When SnTe2 (P-3m1) is calculated with PBEsol, the density of states N(E) averaged over approximately EF ± 0.2 eV is 0.544 states/eV per atom and the Fermi-surface average of vF is 9.247 10⁵ m/s. We ran HSE06 on Sc6SiGeC2 (Fm-3m, No. 225) (+1.6% (001) biaxial strain, out-of-plane dimension fixed) and found that its density of states N(E) averaged over approximately EF ± 0.2 eV is 0.404 states/eV per atom, its total energy per atom referenced to zero strain is 8.148 meV per atom and its average in-plane stress (σxx + σyy)/2 (tensile > 0) is 4.510 GPa. We ran MGGAC on TaMoCo4Al2 (P4/mmm, No. 123) (-1.5% equibiaxial strain in (001)) and found that its density of states N(E) averaged over approximately EF ± 0.2 eV is 0.269 states/eV per atom, its spin polarization near the Fermi level is 94.06 % and its maximum spin magnetic moment on a single atom is 1.300 μ_B. When SrRu2Ga5 (Immm) (on the lattice of SrCo2Ga5) is calculated with PBEsol, the density of states N(E) averaged over approximately EF ± 0.2 eV is 0.465 states/eV per atom.